DFT results

MgZnAl (P$\bar{6}$2m)
functional: WC
DOS within ~0.2 eV of E$_{F}$: 0.342 states/eV per atom

Na$_{2}$In$_{2}$SiS$_{6}$ (Cc)
functional: r2SCAN meta-GGA
position of the strongest Raman peak: 285 cm^-1
percentage of the total Raman spectral area in the strongest line: 6
Raman efficiency (strongest line): 87 ×10⁻⁹ per cm per sr
total Raman scattering efficiency: 1400 ×10⁻⁹ per cm per sr
mean ε$_{∞}$: 4.16

Li$_{3}$As(0001) covered by Ni(111)
functional: r2SCAN+rVV10
shortest nearest-neighbor distance across the interface: 2.34 Å
interfacial dipole: 3.04 eV

CaFe$_{2}$AsN (Cmcm)
functional: r2SCAN with spin–orbit coupling
Fe orbital moment for magnetization along the b axis: 0.063 μB
iron orbital moment m$_{orb}$ for S ∥ a: 0.032 μB

BaCuPo2O7 (Ama2, #40)
functional: r2SCAN meta-GGA
nearest-neighbour Cu–O distance: 1.92 Å
nearest-neighbour Po–O distance: 1.98 Å
nearest-neighbour Ba–O distance: 2.82 Å

Na2SrCoV2O8 (P21/c)
functional: r2SCAN+U
n(Co 3d) per atom summed over filled states: 7.1
centre of gravity of the occupied Co 3d states with respect to the top of the valence band: -2.42 eV
n(V 3d) per atom summed over filled states: 3.0
centre of gravity of the occupied V 3d states with respect to the top of the valence band: -3.64 eV
n(O 2p) per atom summed over filled states: 5.0
centre of gravity of the occupied O 2p states with respect to the top of the valence band: -2.66 eV

WMoSeS$_{3}$ (P3m1)
functional: HSE06 with spin–orbit coupling
electrical conductivity per relaxation time σ/τ of the undoped material at 600 K: 0.00014 ×10¹⁸ per Ω m s
electrical conductivity per relaxation time σ/τ of the undoped material at 900 K: 0.0074 ×10¹⁸ per Ω m s

CaAl4O7 (C2/c)
functional: DFT (PBE)
heat of formation: -3.04 eV atom⁻¹
experiment: formation enthalpy = -950.7 kcal/mol (298 K)

HgW2Re4Se8 (P-1)
functional: HSE06 hybrid DFT
calculated E$_{g}$: 1.21 eV

wurtzite aluminum nitride, O$_\text{N}$–Va$_\text{N}$ center
functional: HSE06 hybrid DFT
remark: O_N–v_N(+4) may not be converged
(2+/4+) defect level above the top of the valence band: 0.47 eV
(2+/4+) defect level below the bottom of the conduction band: 5.13 eV

LaB$_{2}$C$_{2}$ (P4/mbm), Ag at infinite dilution
functional: r2SCAN meta-GGA
remark: it replaces La
dissolution energy at saturation: 2.74 eV
volume change of the host lattice: -2.5 Å³ per solute atom

strontium gallate (SrGa$_{2}$O$_{4}$) (P2$_{1}$), Si$_\text{Ga}$ defect, site at 0.22 0.67 0.72, multiplicity 2, Wyckoff letter a
functional: r2SCAN with HSE06 band edges
(0/+) defect level above the top of the valence band: 4.75 eV
(0/+) defect level below the bottom of the conduction band: 0.06 eV

Er$_{2}$CCl$_{2}$ (P$\bar{3}$m1)
functional: rVV10
heat of formation: -1.66 eV atom⁻¹

Sr$_{3}$RuC$_{4}$ (C2/m)
functional: r2SCAN meta-GGA
heat of formation: -0.16 eV atom⁻¹

magnesium indium sulfide (MgIn$_{2}$S$_{4}$) (Fd$\bar{3}$m), at a temperature of 600 K
functional: r2SCAN meta-GGA
lattice component of thermal conductivity (κ$_{l}$): 3.2 W/(m K)
phonon thermal conductivity of the isotopically pure crystal: 3.2 W/(m K)
κ$_{lat}$ (grain size 100 nm): 1.9 W/(m K)
phonon thermal diffusivity: 1.8 mm²/s
isochoric volumetric heat capacity: 1.80 MJ/(m³ K)
specific-heat-weighted anharmonic phonon linewidth in percent of frequency: 4.6

CrTiSbO$_{6}$ (Cmm2)
functional: r2SCAN+U
shear modulus of elasticity: 118 GPa
elastic modulus: 300 GPa

zinc blende-type BN(110)–Pt(111) interface
functional: r2SCAN+rVV10 with HSE06 band edges
electron injection barrier: 3.05 eV

Mg$_{2}$ZnBN$_{3}$ (P6$_{3}$/mmc)
functional: r2SCAN meta-GGA
Mg-projected ⟨ω$_{ph}$⟩: 321 cm^-1
Zn-projected ⟨ω$_{ph}$⟩: 179 cm^-1
B-projected ⟨ω$_{ph}$⟩: 780 cm^-1
N-projected ⟨ω$_{ph}$⟩: 550 cm^-1

zircon-type terbium arsenate
functional: r2SCAN meta-GGA
energy offset between the first and second valence bands: 0.00 eV

Ba$_{2}$ZnBi$_{2}$ (Ibam), ε = +2.4% along [010], all other strain components zero
functional: HSE06 hybrid DFT
calculated E$_{g}$: 0.62 eV

MgAl2S4 on ZrNI
functional: r2SCAN+rVV10 with HSE06 band edges
remark: this method failed a lab check: barrier for holes
VBM of ZrNI relative to MgAl$_{2}$S$_{4}$: 0.574 eV

vysotskite (palladium sulfide), Cu$_\text{i}$ defect, at the allowed chemical potentials that minimize its formation energy
functional: r2SCAN with HSE06 band edges
formation energy in the +1 charge state with the Fermi level at the valence band maximum: -0.16 eV
formation energy in the 0 charge state with the Fermi level at the valence band maximum: 0.67 eV

CsVBr$_{3}$ (P6$_{3}$/mmc)
functional: r2SCAN+U+rVV10
remark: without LO-TO splitting
highest optical phonon frequency at Γ: 252 cm^-1

Ti$_{2}$PtCu (P2$_{1}$/m)
functional: r2SCAN meta-GGA
plasma energy: 2.83 eV
√⟨v_F²⟩: 2.94 ×10⁵ m/s
ρ$_{0}$ × λ: 20.1 ×10⁻¹⁶ Ω m²
lowest free-carrier plasma energy: 2.40 eV
largest intraband plasma frequency: 3.45 eV
resistivity–mean free path product along the best axis: 14.7 ×10⁻¹⁶ Ω m²